Pd<sub>2</sub>Ge (space group P4/nmm, #129) was studied in DFT-r2SCAN, where its unit cell volume equals 92.84 Å³ and its number of formula units Z equals 2.
Within DFT-r2SCAN, NiLaSi (space group P2<sub>1</sub>3, #198) is found to have a unit cell volume of 241.3 Å³ and a number of atoms in the cell of 12.
Within DFT-HSE06, NaScCdH6 (space group P-6) is found to have a cell volume (9 atoms) of 90.42 Å³ and a volume per atom of 10.05 Å³.
Within DFT-HSE06, potassium metaborate (KBO<sub>2</sub>) (space group R-3m, #166) is found to have a unit cell volume (hexagonal axes) of 234.4 Å³ and a number of formula units Z of 3.
ZnMg<sub>3</sub>S<sub>4</sub> (space group P-43m, #215) was studied in DFT-PBEsol, where its unit cell volume equals 173.4 Å³, its number of atoms in the cell equals 8 and its volume per atom equals 21.68 Å³.
Within DFT-PBE, Ni<sub>5</sub>Mo<sub>4</sub>W<sub>6</sub> (space group P4<sub>2</sub>/mnm, #136) is found to have a volume of the conventional unit cell of 426.0 Å³ and a number of formula units Z of 2.
GeGaAsS (space group P3m1, #156) was studied in PET-OMAD-S+D3(BJ) (machine-learned potential), where its volume of the conventional unit cell equals 84.51 Å³ and its number of atoms in the cell equals 4.
AuNa<sub>3</sub>Te<sub>2</sub> (space group I4<sub>1</sub>32, #214) was studied in DFT-r2SCAN, where its unit cell volume (Z = 8) equals 1457 Å³.
Within SOGGA, Fr2ZnH4 (space group I4/mmm) is found to have a unit cell volume of 249.5 Å³ and a number of atoms in the cell of 14.
Within r2SCAN+U, MnPtSbO6 (space group C2/c) is found to have a cell volume V (36 atoms) of 398.9 Å³.
Cu<sub>3</sub>Sr<sub>2</sub>O<sub>5</sub> (space group Cmmm, #65) was studied in r2SCAN+D3(BJ), where its unit cell volume (20 atoms) equals 258.9 Å³ and its volume per atom equals 12.95 Å³.
TlK<sub>4</sub>I<sub>5</sub> (space group I4/m, #87) was studied in r2SCAN+rVV10, where its unit-cell volume equals 856.2 Å³ and its number of atoms in the cell equals 20.
Within PET-OMat-S (machine-learned potential), Al<sub>2</sub>Ga<sub>4</sub>P<sub>3</sub>As<sub>3</sub> (space group P-4m2, #115) is found to have a volume of the conventional unit cell (12 atoms) of 266.8 Å³ and a volume per atom of 22.23 Å³.
Within DFT-HSE06, Ti6NbMoCo4 (space group I4/mmm) is found to have a unit cell volume (Z = 2) of 335.8 Å³ and a volume per atom of 13.99 Å³.
Within DFT-r2SCAN, CoNi7B8 (space group Cmm2) is found to have a unit cell volume of 251.5 Å³ and a number of formula units Z of 2.
Within DFT-r2SCAN, Au<sub>2</sub>ReNb<sub>3</sub> (space group P2/m, #10) is found to have a unit-cell volume of 205.9 Å³ and a number of formula units Z of 2.